Simulation summary

At the DFT (r2SCAN) level, Tb4Co3Ga16 (P4/mmm) shows a first-neighbor distance r(Co–Ga) of 2.37 angstrom, a shortest Ga–Ga distance of 2.52 angstrom and a first-neighbor distance r(Tb–Ga) of 2.97 angstrom.
According to DFT (r2SCAN), Mn2Cu4InSn (R-3m) has a first-neighbor distance r(Mn–Cu) of 2.66 angstrom, a first-neighbor distance r(Cu–In) of 2.67 angstrom and a first-neighbor distance r(Cu–Sn) of 2.68 angstrom.
At the DFT (r2SCAN) level, BaGaSn (P63/mmc) shows a first-neighbor distance r(Ga–Sn) of 2.74 angstrom, a first-neighbor distance r(Ba–Ga) of 3.41 angstrom and a first-neighbor distance r(Ba–Sn) of 3.59 angstrom.
At the r2SCAN+rVV10 level, HgSn2Bi2 (C2/m) shows a first-neighbor distance r(Sn–Bi) of 3.07 angstrom and a first-neighbor distance r(Hg–Sn) of 3.09 angstrom.
According to DFT (r2SCAN), Ba2ZnGa3 (Fmmm) has a shortest Ga–Ga distance of 2.53 angstrom, a first-neighbor distance r(Zn–Ga) of 2.55 angstrom and a first-neighbor distance r(Ba–Zn) of 3.59 angstrom.
According to r2SCAN+rVV10, KTe2F9 (P-1) has a first-neighbor distance r(Te–F) of 1.88 angstrom and a first-neighbor distance r(K–F) of 2.67 angstrom.
According to r2SCAN+rVV10, Rb3Ti3Te11 (P21/c) has a first-neighbor distance r(Ti–Te) of 2.64 angstrom and a first-neighbor distance r(Rb–Te) of 3.58 angstrom.
At the DFT (r2SCAN) level, Ta4NbMo3 (Pmmm) shows a first-neighbor distance r(Ta–Mo) of 2.75 angstrom and a first-neighbor distance r(Ta–Nb) of 2.80 angstrom.
According to r2SCAN+rVV10, AcSbS3 (P21/m) has a first-neighbor distance r(Sb–S) of 2.41 angstrom and a first-neighbor distance r(Ac–S) of 3.07 angstrom.
At the DFT (r2SCAN) level, Pd6AgAu (C2/m) shows a first-neighbor distance r(Pd–Ag) of 2.79 angstrom, a shortest Pd–Pd distance of 2.79 angstrom and a first-neighbor distance r(Pd–Au) of 2.80 angstrom.
According to r2SCAN+U, RbPbCrF6 (P3) has a first-neighbor distance r(Cr–F) of 1.89 angstrom, a first-neighbor distance r(Pb–F) of 2.40 angstrom and a first-neighbor distance r(Rb–F) of 2.81 angstrom.
According to DFT (r2SCAN), BaSn3 (P63/mmc) has a shortest Sn–Sn distance of 3.08 angstrom and a first-neighbor distance r(Ba–Sn) of 3.69 angstrom.
According to DFT (r2SCAN), MoRh6Pt2 (C2/m) has a shortest Rh–Rh distance of 2.64 angstrom, a first-neighbor distance r(Mo–Rh) of 2.69 angstrom and a first-neighbor distance r(Rh–Pt) of 2.69 angstrom.
At the r2SCAN+rVV10 level, Rb2NdErTe4 (P2/m) shows a first-neighbor distance r(Er–Te) of 3.08 angstrom, a first-neighbor distance r(Nd–Te) of 3.17 angstrom and a first-neighbor distance r(Rb–Te) of 3.58 angstrom.
At the DFT (r2SCAN) level, kolbeckite (ScPO4·2H2O) shows a first-neighbor distance r(H–O) of 0.97 angstrom, a first-neighbor distance r(P–O) of 1.54 angstrom and a first-neighbor distance r(Sc–O) of 2.06 angstrom.
According to r2SCAN+rVV10, C14H12ClN3OS (P-1) has a first-neighbor distance r(C–Cl) of 1.73 angstrom.
At the DFT (r2SCAN) level, YNbFe2 (P4/mmm) shows a shortest Fe–Fe distance of 2.54 angstrom, a first-neighbor distance r(Nb–Fe) of 2.65 angstrom and a first-neighbor distance r(Y–Fe) of 3.10 angstrom.
According to r2SCAN+rVV10, Tl3HfSb3Se8 (R-3m) has a first-neighbor distance r(Hf–Se) of 2.71 angstrom, a first-neighbor distance r(Sb–Se) of 2.86 angstrom and a first-neighbor distance r(Tl–Se) of 3.20 angstrom.
At the DFT (r2SCAN) level, BaCaLa (P4/nmm) shows a shortest La–La distance of 3.71 angstrom, a first-neighbor distance r(Ca–La) of 3.93 angstrom and a shortest Ba–Ba distance of 4.05 angstrom.
According to DFT (r2SCAN), Sr3Au8Bi (R3m) has a shortest Au–Au distance of 2.82 angstrom, a first-neighbor distance r(Sr–Au) of 3.24 angstrom and a first-neighbor distance r(Au–Bi) of 3.34 angstrom.
According to DFT (r2SCAN), Pd4Au5Zn2 (P2/m) has a first-neighbor distance r(Pd–Zn) of 2.58 angstrom, a first-neighbor distance r(Au–Zn) of 2.61 angstrom and a shortest Au–Au distance of 2.77 angstrom.
At the DFT (r2SCAN) level, stannite Cu2ZnSnSe4 shows a first-neighbor distance r(Cu–Se) of 2.41 angstrom, a first-neighbor distance r(Zn–Se) of 2.47 angstrom and a first-neighbor distance r(Sn–Se) of 2.59 angstrom.
According to DFT (r2SCAN), Ti3Al2 (R-3m) has a shortest Al–Al distance of 2.68 angstrom and a first-neighbor distance r(Ti–Al) of 2.73 angstrom.
At the DFT (r2SCAN) level, NbRhAuZn (P4mm) shows a first-neighbor distance r(Rh–Zn) of 2.59 angstrom, a first-neighbor distance r(Nb–Rh) of 2.73 angstrom and a first-neighbor distance r(Au–Zn) of 2.75 angstrom.